Simulation summary

At the r2SCAN meta-GGA level, BaAu2Se2 in C2/m, No. 12 shows a volume of the conventional unit cell (10 atoms) of 279.5 Å³.